Simulation summary

r²SCAN predicts that Sr3ZnAl3Ge2 [P-62m, hexagonal] has a R(450 nm) of 58 %, a R(550 nm) of 58 %, a R(633 nm) of 58 % and a R(650 nm) of 58 %.